Crystal  Symmetry  Method  Result
ZrPt₇  I4/mmm  DFT (r2SCAN)  number of electrons in occupied 4d states per Zr atom 2.9; centre of gravity of the occupied Zr 4d states with respect to the Fermi energy -3.88 eV; number of electrons in occupied 5d states per Pt atom 8.9; centre of gravity of the occupied Pt 5d states with respect to the Fermi energy -3.45 eV
Ca₃FeScSi₃O₁₂  Ia3̄  r2SCAN+U  number of electrons in occupied 2p states per O atom 5.2; centre of gravity of the occupied O 2p states with respect to the top of the valence band -2.30 eV
ScHf₃Pd₄  Pm  DFT (r2SCAN)  number of electrons in occupied 3d states per Sc atom 1.7; centre of gravity of the occupied Sc 3d states with respect to the Fermi energy -2.26 eV; number of electrons in occupied 5d states per Hf atom 2.9; centre of gravity of the occupied Hf 5d states with respect to the Fermi energy -2.56 eV; number of electrons in occupied 4d states per Pd atom 9.2; centre of gravity of the occupied Pd 4d states with respect to the Fermi energy -4.08 eV
La₃Au₂Zn₄  C2/m  DFT (r2SCAN)  number of electrons in occupied 3d states per Zn atom 9.9; centre of gravity of the occupied Zn 3d states with respect to the Fermi energy -7.41 eV
Co2RuGa4  I4/mmm  DFT (r2SCAN)  number of electrons in occupied 3d states per Co atom 8.0; centre of gravity of the occupied Co 3d states with respect to the Fermi energy -1.61 eV; number of electrons in occupied 4d states per Ru atom 7.5; centre of gravity of the occupied Ru 4d states with respect to the Fermi energy -2.95 eV; number of electrons in occupied 4s states per Ga atom 1.0; centre of gravity of the occupied Ga 4s states with respect to the Fermi energy -7.50 eV
K₂AuAsI₆  R3  r2SCAN+rVV10  number of electrons in occupied 4p states per As atom 2.7; number of electrons in occupied 5p states per I atom 5.3; centre of gravity of the occupied I 5p states with respect to the top of the valence band -1.74 eV
CsKPbO3  C2/c  DFT (r2SCAN)  number of electrons in occupied 6p states per Pb atom 1.0; centre of gravity of the occupied Pb 6p states with respect to the top of the valence band -2.47 eV; number of electrons in occupied 2p states per O atom 5.0; centre of gravity of the occupied O 2p states with respect to the top of the valence band -1.15 eV
Zr4AlSnN2  P-6m2  DFT (r2SCAN)  number of electrons in occupied 4d states per Zr atom 2.8; centre of gravity of the occupied Zr 4d states with respect to the Fermi energy -2.87 eV; number of electrons in occupied 3p states per Al atom 2.2; centre of gravity of the occupied Al 3p states with respect to the Fermi energy -2.40 eV; number of electrons in occupied 5s states per Sn atom 1.4; centre of gravity of the occupied Sn 5s states with respect to the Fermi energy -7.98 eV
Li₃RhF₆  R3̄  DFT (r2SCAN)  number of electrons in occupied 4d states per Rh atom 7.1; centre of gravity of the occupied Rh 4d states with respect to the top of the valence band -1.84 eV; number of electrons in occupied 2p states per F atom 5.7; centre of gravity of the occupied F 2p states with respect to the top of the valence band -4.27 eV
YP₇  P2₁/c  DFT (r2SCAN)  number of electrons in occupied 4d states per Y atom 1.9; centre of gravity of the occupied Y 4d states with respect to the top of the valence band -2.78 eV; number of electrons in occupied 3p states per P atom 3.4; centre of gravity of the occupied P 3p states with respect to the top of the valence band -4.12 eV
Au₄BiSb  F4̄3m  DFT (r2SCAN)  number of electrons in occupied 5d states per Au atom 9.7; centre of gravity of the occupied Au 5d states with respect to the Fermi energy -4.33 eV; number of electrons in occupied 6s states per Bi atom 2.0; centre of gravity of the occupied Bi 6s states with respect to the Fermi energy -10.98 eV; number of electrons in occupied 6p states per Bi atom 3.0; centre of gravity of the occupied Bi 6p states with respect to the Fermi energy -3.46 eV
La₂Ag₃In₄Ga  P4̄m2  DFT (r2SCAN)  number of electrons in occupied 4p states per Ga atom 2.2; centre of gravity of the occupied Ga 4p states with respect to the Fermi energy -3.08 eV
LiCm2IrO6  P21/c  DFT (r2SCAN)  Cm 6d orbital occupancy per atom 1.2; occupied Cm 6d band center relative to the Fermi level -4.37 eV; Cm 5f orbital occupancy per atom 7.1; occupied Cm 5f band center relative to the Fermi level -1.90 eV; number of electrons in occupied 5d states per Ir atom 6.4; centre of gravity of the occupied Ir 5d states with respect to the Fermi energy -4.62 eV
Ag₃Au₃In  P6₃/m  DFT (r2SCAN)  number of electrons in occupied 5p states per In atom 2.6; centre of gravity of the occupied In 5p states with respect to the Fermi energy -3.54 eV
Tl₃La₂PuTe₆  C2/m  r2SCAN+rVV10  number of electrons in occupied 6s states per Tl atom 1.9; centre of gravity of the occupied Tl 6s states with respect to the top of the valence band -4.78 eV; number of electrons in occupied 6p states per Tl atom 1.0; number of electrons in occupied 5d states per La atom 1.8; number of electrons in occupied 4f states per La atom 0.2; centre of gravity of the occupied La 4f states with respect to the top of the valence band -1.38 eV
La2Pt6AlSi  Pmmn  DFT (r2SCAN)  number of electrons in occupied 5d states per La atom 1.9; centre of gravity of the occupied La 5d states with respect to the Fermi energy -3.36 eV; number of electrons in occupied 4f states per La atom 0.2; centre of gravity of the occupied La 4f states with respect to the Fermi energy -2.69 eV; number of electrons in occupied 5d states per Pt atom 9.0; centre of gravity of the occupied Pt 5d states with respect to the Fermi energy -3.65 eV
Mn₂AsO₆  P321  r2SCAN+U  number of electrons in occupied 3d states per Mn atom 4.8; centre of gravity of the occupied Mn 3d states with respect to the Fermi energy -4.56 eV; number of electrons in occupied 4s states per As atom 0.6; centre of gravity of the occupied As 4s states with respect to the Fermi energy -10.56 eV; number of electrons in occupied 4p states per As atom 1.1; centre of gravity of the occupied As 4p states with respect to the Fermi energy -6.78 eV
ZrRu₆Ga₅  Cmmm  DFT (r2SCAN)  number of electrons in occupied 4d states per Zr atom 2.9; centre of gravity of the occupied Zr 4d states with respect to the Fermi energy -2.80 eV; number of electrons in occupied 4d states per Ru atom 7.4; centre of gravity of the occupied Ru 4d states with respect to the Fermi energy -2.08 eV; number of electrons in occupied 4s states per Ga atom 1.0; centre of gravity of the occupied Ga 4s states with respect to the Fermi energy -7.29 eV
Fe₄B₆O₁₂S  Cm  r2SCAN+U  number of electrons in occupied 3d states per Fe atom 6.2; centre of gravity of the occupied Fe 3d states with respect to the top of the valence band -3.49 eV; number of electrons in occupied 2p states per B atom 1.1; centre of gravity of the occupied B 2p states with respect to the top of the valence band -7.67 eV; number of electrons in occupied 2p states per O atom 5.0; centre of gravity of the occupied O 2p states with respect to the top of the valence band -5.15 eV
Bi₂Ge₃S₆  R3m  r2SCAN+rVV10  number of electrons in occupied 3p states per S atom 4.5; centre of gravity of the occupied S 3p states with respect to the Fermi energy -3.87 eV
ζ-niobium(V) oxide  -  DFT (r2SCAN)  number of electrons in occupied 4d states per Nb atom 2.5; centre of gravity of the occupied Nb 4d states with respect to the top of the valence band -3.57 eV; number of electrons in occupied 2p states per O atom 4.8; centre of gravity of the occupied O 2p states with respect to the top of the valence band -2.31 eV
Ca₂InSbO₆  C2/m  DFT (r2SCAN)  number of electrons in occupied 5s states per In atom 0.5; centre of gravity of the occupied In 5s states with respect to the top of the valence band -5.45 eV; number of electrons in occupied 5p states per In atom 0.8; centre of gravity of the occupied In 5p states with respect to the top of the valence band -3.20 eV; number of electrons in occupied 5s states per Sb atom 0.7; centre of gravity of the occupied Sb 5s states with respect to the top of the valence band -7.48 eV
C₁₀H₁₀Br₄Cl₂N₂O₂U  P1̄  r2SCAN+rVV10  number of electrons in occupied 5f states per U atom 2.7; centre of gravity of the occupied U 5f states with respect to the top of the valence band -1.68 eV; number of electrons in occupied 2p states per C atom 2.7; centre of gravity of the occupied C 2p states with respect to the top of the valence band -5.24 eV; number of electrons in occupied 2p states per O atom 4.4; centre of gravity of the occupied O 2p states with respect to the top of the valence band -2.77 eV
Hf₂NbTe  P4/mmm  DFT (r2SCAN)  number of electrons in occupied 5p states per Te atom 4.2; centre of gravity of the occupied Te 5p states with respect to the Fermi energy -5.04 eV
Mg₂AgGaAl  P2₁/m  DFT (r2SCAN)  number of electrons in occupied 4d states per Ag atom 9.8; centre of gravity of the occupied Ag 4d states with respect to the Fermi energy -5.66 eV; number of electrons in occupied 4s states per Ga atom 1.4; centre of gravity of the occupied Ga 4s states with respect to the Fermi energy -6.40 eV; number of electrons in occupied 4p states per Ga atom 3.1; centre of gravity of the occupied Ga 4p states with respect to the Fermi energy -3.02 eV
CsK(SH)2  Pm  r2SCAN+rVV10  number of electrons in occupied 5p states per Cs atom 6.0; centre of gravity of the occupied Cs 5p states with respect to the top of the valence band -7.21 eV; number of electrons in occupied 3p states per K atom 6.0; centre of gravity of the occupied K 3p states with respect to the top of the valence band -13.02 eV; number of electrons in occupied 1s states per H atom 0.7; centre of gravity of the occupied H 1s states with respect to the top of the valence band -6.30 eV
Ca₁₃Nb₃Si₈O₃₆  P1  DFT (r2SCAN)  number of electrons in occupied 4d states per Nb atom 2.6; centre of gravity of the occupied Nb 4d states with respect to the top of the valence band -6.05 eV; number of electrons in occupied 3p states per Si atom 0.9; centre of gravity of the occupied Si 3p states with respect to the top of the valence band -6.59 eV; number of electrons in occupied 2p states per O atom 5.2; centre of gravity of the occupied O 2p states with respect to the top of the valence band -4.95 eV
Rh₅Cu₂SiB₂  P4/mbm  DFT (r2SCAN)  number of electrons in occupied 2p states per B atom 2.3; centre of gravity of the occupied B 2p states with respect to the Fermi energy -4.85 eV
CuCo₅Se₈  F4̄3m  DFT (r2SCAN)  number of electrons in occupied 3d states per Cu atom 9.7; centre of gravity of the occupied Cu 3d states with respect to the Fermi energy -2.61 eV; number of electrons in occupied 3d states per Co atom 7.7; centre of gravity of the occupied Co 3d states with respect to the Fermi energy -1.87 eV; number of electrons in occupied 4p states per Se atom 4.5; centre of gravity of the occupied Se 4p states with respect to the Fermi energy -3.77 eV
Hf₂CrAl₃  P6₃/mmc  DFT (r2SCAN)  number of electrons in occupied 5d states per Hf atom 3.1; centre of gravity of the occupied Hf 5d states with respect to the Fermi energy -2.02 eV; number of electrons in occupied 3d states per Cr atom 5.0; centre of gravity of the occupied Cr 3d states with respect to the Fermi energy -2.29 eV; number of electrons in occupied 3p states per Al atom 2.4; centre of gravity of the occupied Al 3p states with respect to the Fermi energy -3.55 eV
Y₃RuSn₃  C2/m  DFT (r2SCAN)  number of electrons in occupied 5p states per Sn atom 2.9; centre of gravity of the occupied Sn 5p states with respect to the Fermi energy -2.60 eV
Tl₉GdSe₆  I4/m  r2SCAN+rVV10  number of electrons in occupied 4p states per Se atom 4.5; centre of gravity of the occupied Se 4p states with respect to the top of the valence band -2.22 eV